Within r²SCAN+D4, Al1 Au1 S2 (space group R-3m) is found to have a unit cell volume (hexagonal axes) of 228.9 Å³ and a number of atoms in the cell of 12.

Within PBEsol, stannite Ag2ZnSnS4 is found to have a unit cell volume (Z = 2) of 355.9 Å³.

Within r²SCAN+SOC, Ca1 Cu1 Ge1 (space group P-6m2) is found to have a unit cell volume of 58.80 Å³ and a number of atoms in the cell of 3.

Within HSE06, K1 La1 Li2 P2 (space group P-3m1) is found to have a unit cell volume (6 atoms) of 138.3 Å³.

Au1 Sc2 Tl1 (space group P4/mmm) was studied in r²SCAN+SOC, where its unit cell volume equals 84.19 Å³ and its number of formula units Z equals 1.

Cd3 Mo1 (space group Pm-3m) was studied in r2SCAN, where its unit cell volume (Z = 1) equals 74.92 Å³.

Br6 Cs2 Pb1 Zn1 (space group Pmm2) was studied in r2SCAN, where its unit cell volume equals 370.5 Å³, its number of atoms in the cell equals 10 and its volume per atom equals 37.05 Å³.

Cl1 Cs1 O3 (space group P2_1/m) was studied in vdW-DF-C09 (remark: doubtful: it relaxed to a cell whose proportions differ from the given one's by over 8%), where its unit cell volume (10 atoms) equals 191.6 Å³ and its volume per atom equals 19.16 Å³.

Within optB88-vdW, As1 I1 Pb1 Sr1 (space group R3m) is found to have a unit cell volume (hexagonal axes) of 430.7 Å³ and a number of atoms in the cell of 12.

Within MACE-MPA-0 (machine-learned potential), Nd2AlNO3 (space group I4mm) is found to have a unit cell volume (14 atoms) of 173.6 Å³ and a volume per atom of 12.40 Å³.

Within r²SCAN+rVV10, transjordanite (Ni2P) is found to have a unit cell volume of 97.20 Å³ and a number of formula units Z of 3.

In2 P1 Sb1 (space group Cm) was studied in PET-MAD-S 1.6 (machine-learned potential), where its unit cell volume equals 479.3 Å³, its number of formula units Z equals 4 and its volume per atom equals 29.95 Å³.